Simulation summary

Mg₃PdAu₄ (P4/mmm, tetragonal) / r²SCAN / density of states at the Fermi energy 0.29 per eV per atom